Computed values

rhombohedral InF₃(011̄2)/orthorhombic Ta₃N₅(001) junction, lattice match 2; r2SCAN+rVV10; work of separation 1.10 J/m²; shortest distance across 2.10 Å; interface dipole 0.584 eV